When Ag2CdSnS4 [Pm] is calculated with DFT-LDA, the cell volume V (8 atoms) is 186.7 Å³.
We ran PBEsol+D3(BJ) on Al4Se3S [P3m1] and found that its cell volume V (8 atoms) is 183.8 Å³.
We ran r2SCAN+rVV10 on CsGa4As3S2 [P-4m2] and found that its cell volume V is 240.0 Å³ and its number of atoms in the cell is 10.
When Li2PdIn [F-43m] is calculated with revPBE, the cell volume V (16 atoms) is 270.3 Å³.
When SnSb2Se5 [C2/m] is calculated with HSE06+D3, the cell volume V (Z = 4) is 806.1 Å³.
We ran PBE+U on Co3Fe2RuO8 [Cm] and found that its cell volume V is 309.1 Å³ and its number of atoms in the cell is 28.
When YVN2 [P6_3/mmc] is calculated with r²SCAN, the cell volume V is 89.05 Å³, the number of formula units Z is 2 and the volume per atom is 11.13 Å³.
When Rb4MgCl6 [R-3c] is calculated with r2SCAN+rVV10, the cell volume V (hexagonal axes) is 1993 Å³ and the number of formula units Z is 6.
We ran r²SCAN on Zr3S [I-4] and found that its cell volume V (Z = 8) is 623.7 Å³.
We ran DFT-LDA on half-Heusler TiPdSn and found that its cell volume V is 224.2 Å³ and its number of atoms in the cell is 12.
We ran r²SCAN on Na2CrUS4 [P2/m] and found that its cell volume V (Z = 1) is 169.9 Å³.
When Ba4SnS5 [R-3m] is calculated with r2SCAN+rVV10, the cell volume V (hexagonal axes, Z = 3) is 930.9 Å³ and the volume per atom is 31.03 Å³.
When Ta3Ni2SiC [Fd-3m] is calculated with r²SCAN, the cell volume V is 1439 Å³ and the number of atoms in the cell is 112.
We ran r2SCAN+U on Rb2CaNp3O12 [C2/m] and found that its cell volume V (Z = 2) is 681.1 Å³ and its volume per atom is 18.92 Å³.
When Tl2In [Cmmm] is calculated with r²SCAN, the cell volume V (Z = 4) is 346.6 Å³ and the volume per atom is 28.88 Å³.
We ran vdW-DF3-opt1 on LaAuZnGa2 [I-4m2] and found that its cell volume V (10 atoms) is 197.6 Å³ and its volume per atom is 19.76 Å³.